DFT results

Calculations on Eu2NiPdGa4 (Amm2) with DFT-r2SCAN yield a main component Vzz of the EFG tensor at Ni of -2.78 ×10²¹ V/m², a η of the EFG at Ni of 0.20, a magnitude of the Ni quadrupole coupling constant of 10.9 MHz, a frequency of the uppermost Ni NQR line of 5.49 MHz, a main component Vzz of the EFG tensor at Pd of 6.49 ×10²¹ V/m² and a η of the EFG at Pd of 0.03.
With DFT-r2SCAN, we obtain for MnAuZn2 (I4/mmm) a main component Vzz of the EFG tensor at Mn of 3.25 ×10²¹ V/m², a η of the EFG at Mn of 0.00, a magnitude of the Mn quadrupole coupling constant of 25.9 MHz, a frequency of the uppermost Mn NQR line of 7.78 MHz, a main component Vzz of the EFG tensor at Zn of -0.20 ×10²¹ V/m² and a η of the EFG at Zn of 0.00.
Calculations on LiC2O2 (C2/m) with DFT-r2SCAN yield a main component Vzz of the EFG tensor at Li of -0.033 ×10²¹ V/m², a η of the EFG at Li of 0.16, a magnitude of the Li quadrupole coupling constant of 0.032 MHz and a frequency of the uppermost Li NQR line of 0.016 MHz.
Calculations on Na2PuBr6 (Pnnm) with r2SCAN+U yield a main component Vzz of the EFG tensor at Na of -0.186 ×10²¹ V/m², a η of the EFG at Na of 0.17, a magnitude of the Na quadrupole coupling constant of 0.468 MHz and a frequency of the uppermost Na NQR line of 0.235 MHz.
With DFT-r2SCAN, we obtain for AgGeTaO5 (C2/c, monoclinic) a main component Vzz of the EFG tensor at Ta of -19.8 ×10²¹ V/m², a η of the EFG at Ta of 0.81, a magnitude of the Ta quadrupole coupling constant of 1514 MHz and a frequency of the uppermost Ta NQR line of 301 MHz.
Calculations on Y2Ru2In (P4/mbm, tetragonal) with DFT-r2SCAN yield a main component Vzz of the EFG tensor at In of 16.5 ×10²¹ V/m², a η of the EFG at In of 0.00, a magnitude of the In quadrupole coupling constant of 307 MHz and a frequency of the uppermost In NQR line of 51.2 MHz.
Calculations on TiV2Mo3B4 (Amm2) with DFT-r2SCAN yield a main component Vzz of the EFG tensor at Ti of -1.21 ×10²¹ V/m², a η of the EFG at Ti of 0.31, a magnitude of the Ti quadrupole coupling constant of 7.25 MHz, a frequency of the uppermost Ti NQR line of 1.54 MHz, a main component Vzz of the EFG tensor at V of 0.10 ×10²¹ V/m² and a η of the EFG at V of 0.92.
Calculations on La4GeSiN (Cmcm, orthorhombic) with DFT-r2SCAN yield a main component Vzz of the EFG tensor at N of 3.68 ×10²¹ V/m², a η of the EFG at N of 0.02, a magnitude of the N quadrupole coupling constant of 1.82 MHz and a frequency of the uppermost N NQR line of 1.37 MHz.
With r2SCAN+rVV10, we obtain for CeBiNSe2 (P4/nmm, tetragonal) a main component Vzz of the EFG tensor at Bi of -40.0 ×10²¹ V/m², a η of the EFG at Bi of 0.00, a magnitude of the Bi quadrupole coupling constant of 408 MHz, a frequency of the uppermost Bi NQR line of 68.1 MHz, a main component Vzz of the EFG tensor at N of 0.64 ×10²¹ V/m² and a η of the EFG at N of 0.00.
Calculations on bismuth triselenide (Bi2Se3) (R-3c, rhombohedral) with r2SCAN+rVV10 yield a main component Vzz of the EFG tensor at Bi of -0.26 ×10²¹ V/m², a η of the EFG at Bi of 0.00, a magnitude of the Bi quadrupole coupling constant of 2.64 MHz, a frequency of the uppermost Bi NQR line of 0.439 MHz, a main component Vzz of the EFG tensor at Se of -15.1 ×10²¹ V/m² and a η of the EFG at Se of 0.16.
Calculations on V6W5Al (Cmmm) with DFT-r2SCAN yield a main component Vzz of the EFG tensor at Al of -0.13 ×10²¹ V/m², a η of the EFG at Al of 0.97, a magnitude of the Al quadrupole coupling constant of 0.472 MHz and a frequency of the uppermost Al NQR line of 0.126 MHz.
With DFT-r2SCAN, we obtain for Fe4IrGa (P4/mmm, tetragonal) a main component Vzz of the EFG tensor at Ga of -2.34 ×10²¹ V/m², a η of the EFG at Ga of 0.00, a magnitude of the Ga quadrupole coupling constant of 9.66 MHz and a frequency of the uppermost Ga NQR line of 4.83 MHz.